ThCr2Ge2 [I4/mmm] by r²SCAN => unscreened plasma energy of the conduction electrons 2.22 eV, lowest principal unscreened plasma frequency 2.10 eV, position of the lowest plasmon resonance 16.11 eV, fraction of incident sunlight absorbed by an opaque specimen 52 %, visible light transmittance of a 10 nm film 21 %, spectral width of the indefinite-permittivity range 0.00 eV
Ta-Pd-Zn compound TaPd12Zn3 [P4/mmm] by r²SCAN => unscreened plasma energy of the conduction electrons 3.76 eV, lowest principal unscreened plasma frequency 2.78 eV, quasi-static Q_LSPR (−ε1/ε2) at 633 nm 0.26, fraction of incident sunlight absorbed by an opaque specimen 36 %, visible light transmittance of a 10 nm film 17 %, spectral width of the indefinite-permittivity range 0.00 eV